DFT results

BaLaCuTeSe2 (Cmcm), holes; HSE06+SOC; highest power factor over relaxation time (300 K) 4.5 ×10¹⁰ W/(m K² s); highest power factor over relaxation time (600 K) 13 ×10¹⁰ W/(m K² s); highest power factor over relaxation time (900 K) 20 ×10¹⁰ W/(m K² s)
tetragonal Na5CuO2S (P4/mmm), free carriers (electrons); r²SCAN+SOC; highest power factor over relaxation time (with a coefficient of at least 100 microvolt per K, 300 K) 3.2 ×10¹⁰ W/(m K² s); highest power factor over relaxation time (with a coefficient of at least 100 microvolt per K, 600 K) 16 ×10¹⁰ W/(m K² s)
Mg2Nb2O7 (P-1), holes; r²SCAN+SOC; highest power factor over relaxation time (300 K) 8.9 ×10¹⁰ W/(m K² s); highest power factor over relaxation time (600 K) 15 ×10¹⁰ W/(m K² s); highest power factor over relaxation time (900 K) 15 ×10¹⁰ W/(m K² s)
tetragonal bismuth gallium sulfide (BiGa2S4) (P4/nnc), p-type conduction; HSE06+SOC; highest power factor over relaxation time (300 K) 10 ×10¹⁰ W/(m K² s); highest power factor over relaxation time (600 K) 17 ×10¹⁰ W/(m K² s); highest power factor over relaxation time (900 K) 20 ×10¹⁰ W/(m K² s)
double perovskite Ba2DySbO6, p-type conduction; r²SCAN+SOC; highest power factor over relaxation time (300 K) 34 ×10¹⁰ W/(m K² s); highest power factor over relaxation time (600 K) 58 ×10¹⁰ W/(m K² s); highest power factor over relaxation time (900 K) 67 ×10¹⁰ W/(m K² s)
Mg5Si2O8F2 (P21/c), electrons; HSE06+SOC; highest power factor over relaxation time (300 K) 2.8 ×10¹⁰ W/(m K² s); highest power factor over relaxation time (600 K) 7.7 ×10¹⁰ W/(m K² s); highest power factor over relaxation time (900 K) 14 ×10¹⁰ W/(m K² s)
rhombohedral zirconium sulfide (ZrS2) (R-3m), free carriers (electrons); HSE06+SOC; highest power factor over relaxation time (300 K) 14 ×10¹⁰ W/(m K² s); highest power factor over relaxation time (600 K) 38 ×10¹⁰ W/(m K² s); highest power factor over relaxation time (900 K) 70 ×10¹⁰ W/(m K² s)
monoclinic lanthanum bismuth sulfide (LaBiS3) (P21/m), free carriers (electrons); HSE06+SOC; highest power factor over relaxation time (300 K) 4.4 ×10¹⁰ W/(m K² s); highest power factor over relaxation time (600 K) 12 ×10¹⁰ W/(m K² s); highest power factor over relaxation time (900 K) 18 ×10¹⁰ W/(m K² s)
orthorhombic cesium sulfide (Cs2S2) (Immm), p-type conduction; HSE06+SOC; highest power factor over relaxation time (300 K) 4.9 ×10¹⁰ W/(m K² s); highest power factor over relaxation time (600 K) 12 ×10¹⁰ W/(m K² s); highest power factor over relaxation time (900 K) 17 ×10¹⁰ W/(m K² s)
tetragonal Ba2Cu2TeSF2 (P4mm), p-type conduction; HSE06+SOC; highest power factor over relaxation time (with a coefficient of at least 100 microvolt per K, 600 K) 16 ×10¹⁰ W/(m K² s)
orthorhombic TlBr, p-type conduction; HSE06+SOC; highest power factor over relaxation time (with a coefficient of at least 100 microvolt per K, 300 K) 5.2 ×10¹⁰ W/(m K² s); highest power factor over relaxation time (with a coefficient of at least 100 microvolt per K, 600 K) 19 ×10¹⁰ W/(m K² s)
orthorhombic CaCuAsO4 (Imma), p-type conduction; r²SCAN+SOC; highest power factor over relaxation time (300 K) 8.8 ×10¹⁰ W/(m K² s); highest power factor over relaxation time (600 K) 20 ×10¹⁰ W/(m K² s); highest power factor over relaxation time (900 K) 26 ×10¹⁰ W/(m K² s)
InP4N7 (Pmn21), electrons; HSE06+SOC; highest power factor over relaxation time (300 K) 20 ×10¹⁰ W/(m K² s); highest power factor over relaxation time (600 K) 41 ×10¹⁰ W/(m K² s); highest power factor over relaxation time (900 K) 51 ×10¹⁰ W/(m K² s)
ABW-type RbAlSiO4, free carriers (electrons); r²SCAN+SOC; highest power factor over relaxation time (600 K) 7.9 ×10¹⁰ W/(m K² s); highest power factor over relaxation time (900 K) 14 ×10¹⁰ W/(m K² s)
trigonal AgAsSeO6 (P312), p-type conduction; r²SCAN+SOC (remark: The undoped crystal's own electrons and holes change the coefficient by 10 μV/K or more up to 10¹⁸ per cm³ at 600 K and up to 10¹⁹ at 900 K, and the second set's often at heavier doping and lower temperature too. Those values, of which some even have their sign reversed, hang on the gap, and on giving electrons and holes the same relaxation time. r2SCAN usually makes a gap too narrow. HSE06 gives these bands a gap of 1.97 eV); highest power factor over relaxation time (300 K) 45 ×10¹⁰ W/(m K² s); highest power factor over relaxation time (600 K) 72 ×10¹⁰ W/(m K² s); highest power factor over relaxation time (900 K) 80 ×10¹⁰ W/(m K² s)
cubic magnesium sulfide (MgS2) (Pa-3), p-type conduction; HSE06+SOC; highest power factor over relaxation time (300 K) 22 ×10¹⁰ W/(m K² s); highest power factor over relaxation time (600 K) 49 ×10¹⁰ W/(m K² s); highest power factor over relaxation time (900 K) 72 ×10¹⁰ W/(m K² s)
perovskite SrTaO2N, free carriers (electrons); r²SCAN+SOC (remark: The undoped crystal's own electrons and holes change the coefficient by 10 μV/K or more up to 10¹⁸ per cm³ at 900 K, and the second set's often at heavier doping and lower temperature too. Those values hang on the gap, and on giving electrons and holes the same relaxation time. r2SCAN usually makes a gap too narrow. HSE06 gives these bands a gap of 1.94 eV); highest power factor over relaxation time (300 K) 23 ×10¹⁰ W/(m K² s); highest power factor over relaxation time (600 K) 61 ×10¹⁰ W/(m K² s); highest power factor over relaxation time (900 K) 96 ×10¹⁰ W/(m K² s)
trigonal calcium aluminum silicide (CaAl2Si2) (P-3m1), free carriers (electrons); HSE06+SOC; highest power factor over relaxation time (300 K) 11 ×10¹⁰ W/(m K² s); highest power factor over relaxation time (600 K) 34 ×10¹⁰ W/(m K² s); highest power factor over relaxation time (900 K) 60 ×10¹⁰ W/(m K² s)
Ba2Pd(PO4)2 (C2/m), holes; HSE06+SOC; highest power factor over relaxation time (300 K) 13 ×10¹⁰ W/(m K² s); highest power factor over relaxation time (600 K) 16 ×10¹⁰ W/(m K² s); highest power factor over relaxation time (900 K) 17 ×10¹⁰ W/(m K² s)
cubic cesium lithium molybdenum oxide (CsLiMoO4) (F-43m), free carriers (electrons); r²SCAN+SOC; highest power factor over relaxation time (300 K) 17 ×10¹⁰ W/(m K² s); highest power factor over relaxation time (600 K) 26 ×10¹⁰ W/(m K² s); highest power factor over relaxation time (900 K) 26 ×10¹⁰ W/(m K² s)
triclinic bismuth zirconium oxide (BiZrO4) (P-1), p-type conduction; HSE06+SOC; highest power factor over relaxation time (300 K) 9.9 ×10¹⁰ W/(m K² s); highest power factor over relaxation time (600 K) 9.6 ×10¹⁰ W/(m K² s); highest power factor over relaxation time (900 K) 9.4 ×10¹⁰ W/(m K² s)
hexagonal Li8SiO6 (P63cm), p-type conduction; HSE06+SOC (remark: The holes are so heavy that they may hop rather than move in bands, which the calculation assumes); highest power factor over relaxation time (300 K) 14 ×10¹⁰ W/(m K² s); highest power factor over relaxation time (600 K) 18 ×10¹⁰ W/(m K² s); highest power factor over relaxation time (900 K) 19 ×10¹⁰ W/(m K² s)
monoclinic YAgSeS (P21), free carriers (electrons); HSE06+SOC; highest power factor over relaxation time (300 K) 10 ×10¹⁰ W/(m K² s); highest power factor over relaxation time (600 K) 37 ×10¹⁰ W/(m K² s); highest power factor over relaxation time (900 K) 68 ×10¹⁰ W/(m K² s)
hexagonal DyCuPb intermetallic (P63mc), p-type conduction; HSE; highest power factor over relaxation time (300 K) 0.042 ×10¹⁰ W/(m K² s); highest power factor over relaxation time (600 K) 0.23 ×10¹⁰ W/(m K² s); highest power factor over relaxation time (900 K) 0.49 ×10¹⁰ W/(m K² s)
hexagonal cesium samarium oxide (CsSmO2) (P63/mmc), p-type conduction; r²SCAN+SOC; highest power factor over relaxation time (300 K) 24 ×10¹⁰ W/(m K² s); highest power factor over relaxation time (600 K) 31 ×10¹⁰ W/(m K² s); highest power factor over relaxation time (900 K) 33 ×10¹⁰ W/(m K² s)
CsCl-type TlI (Pm-3m), p-type conduction; HSE06+SOC; highest power factor over relaxation time (300 K) 77 ×10¹⁰ W/(m K² s); highest power factor over relaxation time (600 K) 130 ×10¹⁰ W/(m K² s); highest power factor over relaxation time (900 K) 160 ×10¹⁰ W/(m K² s)
orthorhombic RbPbPS4 (P212121), p-type conduction; r²SCAN+SOC; highest power factor over relaxation time (300 K) 13 ×10¹⁰ W/(m K² s); highest power factor over relaxation time (600 K) 21 ×10¹⁰ W/(m K² s); highest power factor over relaxation time (900 K) 25 ×10¹⁰ W/(m K² s)
orthorhombic zinc beryllium telluride (ZnBeTe2) (Pmn21), p-type conduction; HSE06+SOC; highest power factor over relaxation time (with a coefficient of at least 100 microvolt per K, 300 K) 2.6 ×10¹⁰ W/(m K² s); highest power factor over relaxation time (with a coefficient of at least 100 microvolt per K, 600 K) 12 ×10¹⁰ W/(m K² s)
Zr3TiO8 (I-42m), holes; HSE06+SOC; highest power factor over relaxation time (300 K) 25 ×10¹⁰ W/(m K² s); highest power factor over relaxation time (600 K) 49 ×10¹⁰ W/(m K² s); highest power factor over relaxation time (900 K) 54 ×10¹⁰ W/(m K² s)
Heusler Ru2VGa, free carriers (electrons); r²SCAN+SOC (remark: The undoped crystal's own electrons and holes change the coefficient by 10 μV/K or more up to 10²¹ per cm³ at 300 K, up to 10²¹ at 600 K and up to 10²¹ at 900 K, and the second set's often at heavier doping and lower temperature too. Those values, of which some even have their sign reversed, hang on the overlap, and on giving electrons and holes the same relaxation time. HSE06 gives these bands no gap); highest power factor over relaxation time (300 K) 0.060 ×10¹⁰ W/(m K² s); highest power factor over relaxation time (600 K) 0.18 ×10¹⁰ W/(m K² s); highest power factor over relaxation time (900 K) 0.26 ×10¹⁰ W/(m K² s)
tetragonal strontium zinc chloride (SrZnCl4) (I41/a), free carriers (electrons); HSE06+SOC; highest power factor over relaxation time (300 K) 11 ×10¹⁰ W/(m K² s); highest power factor over relaxation time (600 K) 28 ×10¹⁰ W/(m K² s); highest power factor over relaxation time (900 K) 38 ×10¹⁰ W/(m K² s)
tetragonal BiCuOTe (P4/nmm), p-type conduction; HSE06+SOC; highest power factor over relaxation time (300 K) 27 ×10¹⁰ W/(m K² s); highest power factor over relaxation time (600 K) 61 ×10¹⁰ W/(m K² s); highest power factor over relaxation time (900 K) 83 ×10¹⁰ W/(m K² s)